Computed values

At the r2SCAN meta-GGA level, Fe3Ir5 in Cmmm shows an ω_p of 3.20 eV, an rms electron group velocity at E_F of 2.51 ×10⁵ m/s, a ρ_0 × λ of 13.9 ×10⁻¹⁶ Ω m², a lowest Drude plasma frequency of 3.08 eV, a maximum Drude plasma frequency of 3.35 eV and a ρλ product along the best axis of 13.3 ×10⁻¹⁶ Ω m².